DFT results

Cu3Li4Ge2C6 in P3 was studied in DFT-r2SCAN, where its volume of the conventional unit cell (15 atoms) equals 193.4 Å³ and its volume per atom equals 12.89 Å³.

Within r2SCAN+rVV10, Ca3Ba3Li8Si4N12 in C2 is found to have a volume of the conventional unit cell of 727.2 Å³ and a number of atoms in the cell of 60.

Zn4RbAs3 in P4/mmm was studied in DFT-r2SCAN, where its volume of the conventional unit cell (8 atoms) equals 179.4 Å³.

Within DFT-r2SCAN, HgZn2Se3 in Imm2 is found to have a volume of the conventional unit cell (Z = 2) of 297.0 Å³.

YLa3O6 in P3m1 was studied in PET-OMat-S (machine-learned potential), where its volume of the conventional unit cell equals 158.9 Å³ and its number of atoms in the cell equals 10.

Within DFT-r2SCAN, AlNi in Pmmn is found to have a volume of the conventional unit cell of 142.6 Å³ and a number of atoms in the cell of 12.

Within HSE06+D3, GaZn2CuTe4 in I-42m is found to have a volume of the conventional unit cell of 430.2 Å³ and a number of formula units Z of 2.

Ge2TeSe in P2/m was studied in DFT-r2SCAN, where its volume of the conventional unit cell (8 atoms) equals 220.6 Å³.